- Li₂TeO₄ (P4₁22): DFT-r2SCAN averaged Li self-IFC 64 N/m, averaged Te self-IFC 765 N/m, averaged O self-IFC 240 N/m
- CdCuRbSe₂ (Cmme): r2SCAN+rVV10 V_zz at the Rb nucleus 1.83 ×10²¹ V/m², Rb quadrupolar asymmetry parameter η_Q 0.47, magnitude of the Rb quadrupole coupling constant 5.92 MHz, maximum rubidium nuclear quadrupole resonance (NQR) frequency 3.07 MHz, V_zz at the Cu nucleus -9.79 ×10²¹ V/m², Cu quadrupolar asymmetry parameter η_Q 0.36
- W2RhIr9 (P4/mmm): DFT-r2SCAN volume per atom 14 Å3/atom
- GaAs/Al₀.₀₆₂₅Ga₀.₉₃₇₅As₀.₈₇₅Sb₀.₁₂₅ heterostructure on GaAs(001): HSE06 + spin-orbit coupling CBO (Al₀.₀₆₂₅Ga₀.₉₃₇₅As₀.₈₇₅Sb₀.₁₂₅ relative to GaAs) 0.026 eV, VBO (GaAs relative to Al₀.₀₆₂₅Ga₀.₉₃₇₅As₀.₈₇₅Sb₀.₁₂₅) -0.181 eV, computed band gap of GaAs 1.304 eV, computed band gap of Al₀.₀₆₂₅Ga₀.₉₃₇₅As₀.₈₇₅Sb₀.₁₂₅ 1.150 eV
- Sn₂Zn₂SbAs₃ (C2): r2SCAN + spin-orbit coupling (remark: The undoped crystal's own electrons and holes change the coefficient by 10 μV/K or more up to 10¹⁸ per cm³ at 300 K, up to 10¹⁹ at 600 K and up to 10¹⁹ at 900 K, and the second set's often at heavier doping and lower temperature too. Those values, of which some even have their sign reversed, hang on the gap, and on giving electrons and holes the same relaxation time. r2SCAN usually makes a gap too narrow. HSE06 gives these bands a gap of 0.46 eV) intrinsic carrier concentration at 300 K 8.4e+16 per cm³, intrinsic carrier concentration at 600 K 8.4e+17 per cm³, intrinsic carrier concentration at 900 K 3.6e+18 per cm³
- film of CrO₂(110) on Rh(100): r2SCAN+rVV10 work of separation 2.55 J/m², minimum distance across the interface d_min 1.85 angstrom, ΔΦ (CrO₂ relative to Rh) 0.760 eV
- AuRhLa₂ (Amm2): DFT-r2SCAN average QTAIM atomic volume of La 23.0 Å3, average QTAIM atomic volume of Rh 27.2 Å3, average QTAIM atomic volume of Au 29.7 Å3
- Tl₃PS₄ (Pnma), temperature: 300 K: r2SCAN+rVV10 lattice thermal conductivity 0.30 W/m·K, lattice thermal conductivity κ_pure of isotopically pure material 0.30 W/m·K, lattice thermal conductivity including grain-boundary scattering (100 nm grains) 0.27 W/m·K, phonon thermal diffusivity D_ph 0.21 mm²/s, volumetric specific heat at constant volume 1.43 MJ/(m³ K), heat-capacity-weighted anharmonic phonon linewidth as a percentage of frequency 6.3